Calculated properties

- Li3SbO4 (P2/c), interstitial H, in the growth that favours it most: r2SCAN with HSE06 band edges midgap formation energy 0.45 eV
- PdSeO3 (P21/m), interstitial H, in equilibrium with the phases into which the crystal would decompose: r2SCAN+rVV10 with HSE06 band edges midgap formation energy 1.26 eV
- Ge3F8 (P21/c), Cl on F's site, site 4e at 0.02 0.56 0.36, in the growth that favours it most: r2SCAN+rVV10 with HSE06 band edges midgap formation energy 0.64 eV
- SrTeSe₂ (Pm), O-for-Se substitution, Wyckoff 2c, x = -0.01, y = 0.25, z = 0.65, in the chemical potential limit that most favors the defect: r2SCAN+rVV10 with HSE06 band edges (remark: further charges may be stable) midgap formation energy 1.17 eV